Computed values

formula, space group, theory, result
ordered SnBr0.5Cl1.5, C2/m, r²SCAN+rVV10, effective mass of electrons along the crystallographic b axis 0.40 m_0; electron effective mass along a direction 23° from [101] 0.57 m_0; electron effective mass along [10−1] 0.72 m_0
C20H24CuN2O4, P-1, r²SCAN+rVV10, electron effective mass along [110] 7.2 m_0
CmHBr2, P63/mmc, r²SCAN+rVV10, electron eff. mass (ab plane) 14 m_0
BeCs2GeO4, Fddd, r2SCAN, electron effective mass m_e* along the a direction 0.40 m_0; effective mass of electrons along the crystallographic b axis 0.41 m_0; electron effective mass along the c axis 0.49 m_0
NO2TaF6, Cmmm, r²SCAN+rVV10, effective mass of electrons along the crystallographic b axis 5.1 m_0; electron effective mass m_e* along the a direction 6.5 m_0
plumboselite (Pb3O2(SeO3)), Cmc21, r²SCAN+rVV10, electron effective mass along the c axis 0.85 m_0; effective mass of electrons along the crystallographic b axis 0.94 m_0; electron effective mass m_e* along the a direction 1.5 m_0
C3H10N9NaO5, Pc, r²SCAN+rVV10, effective mass of electrons along the crystallographic b axis 6.8 m_0
CrBaO3, C2221, r²SCAN+U, electron effective mass m_e* along the a direction 14 m_0